Computed values

formula, symmetry, case, method, result
tetragonal Ba1 F1 Sb1 Se2, "P4/nmm, No. 129", -, r2SCAN+rVV10, in-plane (ab) electron effective mass 0.067 m₀; c-axis electron effective mass 12 m₀
monoclinic ordered Al₀.₅Ga₀.₅Te, "Cm, No. 8", "(001) biaxial strain, ε = -1.5%", HSE06+D3, a-axis lattice constant 6.979 Å; lattice constant b 12.09 Å; c lattice constant 9.019 Å; density ρ 4.770 g/cc; mean nearest-neighbor separation 2.557 Å; minimum distance from Ga to its nearest neighbors 2.479 Å